DFT results

| Crystal | Space group | Case | Theory | Remark | Result |
|---|---|---|---|---|---|
| PtAl (100) [P213] on a RuIn3 (001) [P42/mnm] substrate | - | - | r2SCAN+rVV10 with HSE06 band edges | this method failed a lab check: a barrier's change between two metals on one substrate | Schottky barrier to the conduction band 0.46 eV; Schottky barrier to the valence band 0.10 eV |
| BeHg3S4 | P-43m | - | TPSS | - | directionally averaged hole effective mass (harmonic mean) 0.904 mₑ |
| CoAgAl2 | I-4m2 | (100) surface, 7.3 Å film | DFT-LDA | - | electron work function 4.37 eV |
| Co28Al | I-43m | - | r2SCAN meta-GGA | - | Al magnetic moment -0.09 μB |
| Li8TaO6 | P-1 | - | r2SCAN meta-GGA | - | mean phonon frequency ⟨ω⟩ for Li atoms 444 cm-1; mean phonon frequency ⟨ω⟩ for Ta atoms 161 cm-1; mean phonon frequency ⟨ω⟩ for O atoms 401 cm-1 |
| Ba2Ge2Te5 | Pna21 | - | HSE06 with spin-orbit coupling where it matters, at 300 K | - | density of states effective mass for electrons m_de with the HSE06 hybrid functional 0.70 mₑ |
| YPd2In3 | Immm | - | r2SCAN meta-GGA | - | unscreened Drude plasma frequency ħω_p 4.44 eV; lowest principal unscreened plasma frequency 3.45 eV; lowest volume plasmon energy E_p 12.22 eV; plasmonic quality factor −ε_1/ε_2 at 633 nm 0.46; solar absorptance of an opaque sample 36 %; luminous transmittance of a 10 nm thick film 25 % |
| Na2Ni5O10 | P-1 | - | r2SCAN+U | - | conduction-band effective mass 6.90 mₑ |
| Ca2SiO4 (100) [Pnma]/KI (110) [Fm-3m] | - | - | r2SCAN+rVV10 with HSE06 band edges | - | hole barrier from the film into the substrate -0.62 eV; electron barrier from the substrate into the film 0.60 eV |
| Sc2InAl2 | P4/mbm | - | r2SCAN meta-GGA | - | avg. Bader vol. (Sc) 12.8 Å3; avg. Bader vol. (In) 28.3 Å3; avg. Bader vol. (Al) 23.6 Å3 |
| C14H8Cu2N6O | C2/c | neutral vacancy on the Cu sublattice, at the Cu-rich extreme | r2SCAN+rVV10 | - | ΔE_f 2.35 eV |
| CaLaFeTiO6 | Pc | - | HSE06 hybrid DFT | - | ε_inf 5.07; real part of the refractive index 2.25; birefringence 0.011; optical reflectivity at photon energies below E_g 0.148; electronic polarizability α_e 16.2 Å³ per formula unit |
| LiSn2Br6 | Pnnm | - | r2SCAN+rVV10 | - | ρλ product along the least favorable axis 421 ×10⁻¹⁶ Ω m² |
| Lu3Y5O12 | P1 | - | r2SCAN meta-GGA | - | energy above hull (E_hull) 2 meV/atom; cohesive energy 7.25 eV per atom; calculated density 6.64 g/cm^3 |
| Mg3N2 | Ia-3 | interstitial N | r2SCAN with HSE06 band edges | further charges may be stable | number of unpaired electrons per defect of charge +1 2; number of unpaired electrons per defect of charge 0 1; number of unpaired electrons per defect of charge -1 0.00 |
| LiPb(CO3)2 | R-3 | - | HSE06 hybrid DFT | - | magnitude of the largest Pb magnetic moment within atomic spheres 0.17 μB |